## Sr5Cu2In (I4/mcm)
r²SCAN results
Sr 4d contribution to N(EF) in states per eV per Sr atom: 0.54
Cu 3d contribution to N(EF) in states per eV per Cu atom: 0.041
In 5s contribution to N(EF) in states per eV per In atom: 0.017
In 5p contribution to N(EF) in states per eV per In atom: 0.96

## La2MgS3 (P-3m1)
r²SCAN results
La 5d contribution to N(EF) in states per eV per La atom: 0.58
La 4f contribution to N(EF) in states per eV per La atom: 0.13
S 3p contribution to N(EF) in states per eV per S atom: 0.031

## TiFeRhPt (I-4m2)
r²SCAN results
Ti 3d contribution to N(EF) in states per eV per Ti atom: 0.66
Fe 3d contribution to N(EF) in states per eV per Fe atom: 1.06
Rh 4d contribution to N(EF) in states per eV per Rh atom: 0.32
Pt 5d contribution to N(EF) in states per eV per Pt atom: 0.21

## La4SiPSe2 (P2/m)
r²SCAN+rVV10 results
La 5d contribution to N(EF) in states per eV per La atom: 0.40
La 4f contribution to N(EF) in states per eV per La atom: 0.056
Si 3p contribution to N(EF) in states per eV per Si atom: 0.14
P 3p contribution to N(EF) in states per eV per P atom: 0.048
Se 4p contribution to N(EF) in states per eV per Se atom: 0.048

## Sc4Bi2AsTe (P2/m)
r²SCAN+rVV10 results
Sc 3d contribution to N(EF) in states per eV per Sc atom: 0.54
Bi 6s contribution to N(EF) in states per eV per Bi atom: 0.002
Bi 6p contribution to N(EF) in states per eV per Bi atom: 0.092
As 4s contribution to N(EF) in states per eV per As atom: 0.003
As 4p contribution to N(EF) in states per eV per As atom: 0.050
Te 5s contribution to N(EF) in states per eV per Te atom: 0.004

## Ba4SrAg5 (P4/mmm)
r²SCAN results
Ba 5d contribution to N(EF) in states per eV per Ba atom: 1.27
Sr 4d contribution to N(EF) in states per eV per Sr atom: 0.93
Ag 4d contribution to N(EF) in states per eV per Ag atom: 0.036

## GdPdAuSi2 (I-4m2)
r²SCAN results
Gd 5d contribution to N(EF) in states per eV per Gd atom: 0.45
Gd 4f contribution to N(EF) in states per eV per Gd atom: 0.043
Pd 4d contribution to N(EF) in states per eV per Pd atom: 0.22
Au 5d contribution to N(EF) in states per eV per Au atom: 0.098
Si 3p contribution to N(EF) in states per eV per Si atom: 0.24

## V6CrFe (Cmmm)
r²SCAN results
V 3d contribution to N(EF) in states per eV per V atom: 0.68
Cr 3d contribution to N(EF) in states per eV per Cr atom: 0.56
Fe 3d contribution to N(EF) in states per eV per Fe atom: 0.46

## Sc5Pt4Au (P4/mmm)
r²SCAN results
Sc 3d contribution to N(EF) in states per eV per Sc atom: 0.57
Pt 5d contribution to N(EF) in states per eV per Pt atom: 0.26
Au 5d contribution to N(EF) in states per eV per Au atom: 0.085

## NdIr4B4 (P42/n)
r²SCAN results
Nd 5d contribution to N(EF) in states per eV per Nd atom: 0.29
Ir 5d contribution to N(EF) in states per eV per Ir atom: 0.36
B 2p contribution to N(EF) in states per eV per B atom: 0.095

## BaIn(AsO4)2 (C2/m)
r²SCAN results
Ba 5d contribution to N(EF) in states per eV per Ba atom: 0.015
In 5s contribution to N(EF) in states per eV per In atom: 0.001
In 5p contribution to N(EF) in states per eV per In atom: 0.007
As 4s contribution to N(EF) in states per eV per As atom: 0.00
As 4p contribution to N(EF) in states per eV per As atom: 0.007
O 2p contribution to N(EF) in states per eV per O atom: 0.53

## TiAl2Ge (I4/mmm)
r²SCAN results
Ti 3d contribution to N(EF) in states per eV per Ti atom: 1.11
Al 3p contribution to N(EF) in states per eV per Al atom: 0.082
Ge 4s contribution to N(EF) in states per eV per Ge atom: 0.010
Ge 4p contribution to N(EF) in states per eV per Ge atom: 0.33

## Sr2Au3In5 (Cmc21)
r²SCAN results
Sr 4d contribution to N(EF) in states per eV per Sr atom: 0.41
Au 5d contribution to N(EF) in states per eV per Au atom: 0.069
In 5s contribution to N(EF) in states per eV per In atom: 0.065
In 5p contribution to N(EF) in states per eV per In atom: 0.43

## Y2InP (R-3m)
r²SCAN+rVV10 results
Y 4d contribution to N(EF) in states per eV per Y atom: 0.50
In 5s contribution to N(EF) in states per eV per In atom: 0.024
In 5p contribution to N(EF) in states per eV per In atom: 0.53
P 3p contribution to N(EF) in states per eV per P atom: 0.075

## Ba5PbI4 (I4/m)
r²SCAN+rVV10 results
Ba 5d contribution to N(EF) in states per eV per Ba atom: 0.74
Pb 6s contribution to N(EF) in states per eV per Pb atom: 0.003
Pb 6p contribution to N(EF) in states per eV per Pb atom: 0.19
I 5p contribution to N(EF) in states per eV per I atom: 0.035

## Hf3FePt12 (P4/mmm)
r²SCAN results
Hf 5d contribution to N(EF) in states per eV per Hf atom: 0.059
Fe 3d contribution to N(EF) in states per eV per Fe atom: 0.28
Pt 5d contribution to N(EF) in states per eV per Pt atom: 0.32

## Ti3FeN (Cmcm)
r²SCAN results
Ti 3d contribution to N(EF) in states per eV per Ti atom: 0.51
Fe 3d contribution to N(EF) in states per eV per Fe atom: 0.44
N 2p contribution to N(EF) in states per eV per N atom: 0.032

## Ba6AsS2I3 (C2/m)
r²SCAN+rVV10 results
Ba 5d contribution to N(EF) in states per eV per Ba atom: 0.74
As 4s contribution to N(EF) in states per eV per As atom: 0.001
As 4p contribution to N(EF) in states per eV per As atom: 0.048
S 3p contribution to N(EF) in states per eV per S atom: 0.024
I 5p contribution to N(EF) in states per eV per I atom: 0.032

## Ag4AuZn10 (C2/m)
r²SCAN results
Ag 4d contribution to N(EF) in states per eV per Ag atom: 0.034
Au 5d contribution to N(EF) in states per eV per Au atom: 0.054
Zn 3d contribution to N(EF) in states per eV per Zn atom: 0.005

## ZrCuAl2 (P4/mmm)
r²SCAN results
Zr 4d contribution to N(EF) in states per eV per Zr atom: 0.81
Cu 3d contribution to N(EF) in states per eV per Cu atom: 0.13
Al 3p contribution to N(EF) in states per eV per Al atom: 0.18

## tetragonal W5Si3
r²SCAN results
W 5d contribution to N(EF) in states per eV per W atom: 0.64
Si 3p contribution to N(EF) in states per eV per Si atom: 0.062

## Ti4GaGeN2 (P-6m2)
r²SCAN results
Ti 3d contribution to N(EF) in states per eV per Ti atom: 0.76
Ga 4s contribution to N(EF) in states per eV per Ga atom: 0.006
Ga 4p contribution to N(EF) in states per eV per Ga atom: 0.15
Ge 4s contribution to N(EF) in states per eV per Ge atom: 0.010
Ge 4p contribution to N(EF) in states per eV per Ge atom: 0.19
N 2p contribution to N(EF) in states per eV per N atom: 0.044

## Pd8B2As (C2/m)
r²SCAN results
Pd 4d contribution to N(EF) in states per eV per Pd atom: 0.30
B 2p contribution to N(EF) in states per eV per B atom: 0.29
As 4s contribution to N(EF) in states per eV per As atom: 0.051
As 4p contribution to N(EF) in states per eV per As atom: 0.53

## BaNiGa (C2/m)
r²SCAN+rVV10 results
Ba 5d contribution to N(EF) in states per eV per Ba atom: 0.40
Ni 3d contribution to N(EF) in states per eV per Ni atom: 0.40
Ga 4s contribution to N(EF) in states per eV per Ga atom: 0.021
Ga 4p contribution to N(EF) in states per eV per Ga atom: 0.41